Q: What does r2SCAN with HSE06 band edges give for a film of Ga<sub>3</sub>La on a-Al<sub>2</sub>O<sub>3</sub> (remark: a learned potential made the glass; doubtful)?
A: The Φ<sub>Bp</sub> is 4.987 eV.

Q: What does r2SCAN with HSE06 band edges give for a film of crystalline W<sub>3</sub>Ta on a-Al<sub>2</sub>O<sub>3</sub> (remark: a learned potential made the glass; doubtful)?
A: The Φ<sub>Bp</sub> is 3.933 eV.

Q: What does r2SCAN with HSE06 band edges give for a film of Ta<sub>3</sub>Ir on a-HfO<sub>2</sub> (remark: a learned potential made the glass; doubtful)?
A: The Φ<sub>Bp</sub> is 4.10 eV.

Task: estimate the r2SCAN+rVV10 with HSE06 band edges result for bismuth (01-12) (R-3m) on top of bismuth vanadate (11-1) (C2/c) (remark: this method failed a lab check: a barrier's change between two metals on one substrate).
Answer: Φ<sub>Bp</sub> 2.52 eV

Task: estimate the r2SCAN with hybrid band edges result for amorphous Mg0.6Lu0.4O1.2 on 4H-SiC (remark: a learned potential made the glass).
Answer: hole barrier from 4H-SiC into Mg<sub>0.6</sub>Lu<sub>0.4</sub>O<sub>1.2</sub> 2.563 eV

Q: What does r2SCAN with HSE06 band edges give for a film of crystalline palladium on a-Al<sub>2</sub>O<sub>3</sub>, with 4.5 O/nm² at the interface (remark: a learned potential made the glass; doubtful)?
A: The Φ<sub>Bp</sub> is 2.465 eV.

Q: What does r2SCAN with HSE06 band edges give for Pt3Ga on amorphous HfSiO4 (remark: a learned potential made the glass; doubtful)?
A: The Φ<sub>Bp</sub> is 3.75 eV.

Q: What does r2SCAN with HSE06 band edges give for a film of largely disordered CaNb on a-HfO<sub>2</sub> (remark: a learned potential made the glass; doubtful)?
A: The Φ<sub>Bp</sub> is 4.615 eV.